1. CoNi (P4/nmm, tetragonal), m/n superlattice, m = 2, n = 2: PBEsol+DMFT coefficient of the T-linear term in the electronic heat capacity 35.70 mJ/(mol K²)
2. TiCu$_3$ (Pm-3m, cubic): PBEsol+DMFT coefficient of the T-linear term in the electronic heat capacity 25.056 mJ/(mol K²)